First-principles data

HSE run on As4Ga4HgSe (#160) finished: calculated E_g = 0.99 eV
r2SCAN+rVV10 run on Pm-3m ScPt3(110) on Fm-3m Na2O(110), fit 4 (remark: this method failed a lab check: work of separation) finished: interface separation energy = 1.49 J m⁻²
r2SCAN+rVV10 run on CrSe6V2 (#12) (remark: metallic, and in good metals electrons carry most of the heat) finished: bulk-to-shear modulus ratio = 1.90, compressional wave velocity = 3.39 km/s, shear wave velocity = 1.89 km/s, average sound velocity = 2.10 km/s, θ_Debye = 227 K, glass limit of κ_lat = 0.53 W/m·K
r2SCAN+SOC run on N2SrTi (#129) (remark: The undoped crystal's own electrons and holes change the coefficient by 10 μV/K or more up to 10¹⁸ per cm³ at 900 K, and the second set's often at heavier doping and lower temperature too. Those values hang on the gap, and on giving electrons and holes the same relaxation time. r2SCAN usually makes a gap too narrow. HSE06 gives these bands a gap of 1.94 eV) finished: a-axis Seebeck coefficient α_a (undoped, T = 600 K) = -377 μV K⁻¹, a-axis Seebeck coefficient α_a (undoped, T = 900 K) = -235 μV K⁻¹, thermoelectric power of the undoped crystal parallel to the c axis at 600 K = 1294 μV K⁻¹, thermoelectric power of the undoped crystal parallel to the c axis at 900 K = 952 μV K⁻¹
r2SCAN+U run on MnO7P2 (#2), temperature: 600 K finished: force from third-order IFCs as % of that from second-order IFCs at classical thermal displacements = 18, four-phonon scattering as a percentage of all scattering of heat-carrying phonons = 25, percentage contribution of tunneling to thermal conductivity = 16
HSE06+SOC run on B2CaO6Sr2 (#12), electrons finished: thermopower S with 1e+18 carriers/cm³ at room temperature = -424 μV K⁻¹, thermopower S with 1e+19 carriers/cm³ at room temperature = -232 μV K⁻¹, thermopower S with 1e+20 carriers/cm³ at room temperature = -79 μV K⁻¹
r²SCAN run on Y5P4O (I4) finished: spectral width of the hyperbolic regime = 0.00 eV, average imaginary part of the interband relative permittivity (800–2500 nm) = 4.5
r²SCAN run on SSbY (#139) finished: V/N = 24.0 Å³/atom
r²SCAN run on RhO2 on top of ZnS(001) finished: interface energy E_int = -0.05 J m⁻²
r2SCAN+rVV10 run on amorphous Ge44In11Se26Te19 (remark: a learned potential made the glass; this method failed its lab check; its conductivities tend to be low) finished: harmonic (Allen-Feldman) thermal conductivity at 100 K = 0.177 W/m·K, harmonic (Allen-Feldman) thermal conductivity at 150 K = 0.189 W/m·K, harmonic (Allen-Feldman) thermal conductivity at 200 K = 0.194 W/m·K, harmonic (Allen-Feldman) thermal conductivity at 250 K = 0.196 W/m·K, harmonic (Allen-Feldman) thermal conductivity at 400 K = 0.199 W/m·K, harmonic (Allen-Feldman) thermal conductivity at 500 K = 0.199 W/m·K
r²SCAN run on Fe3GeZr2(10-10) surface (#194), terminated by 2 Ge, with 2 Fe beneath finished: electron work function = 4.92 eV
r2SCAN+rVV10 with HSE06 band edges run on Bi2Te2S/In2Se3-down heterobilayer (remark: this method failed a lab check: barrier for holes) finished: band offset VBM(In2Se3-down) − VBM(Bi2Te2S) = 0.196 eV